{"compound": "CdK2SiSe4", "space_group": "I-4, no. 82", "method": "rev-vdW-DF2", "softest optical mode frequency at q = 0 (negative if unstable) [cm⁻¹]": 38.31}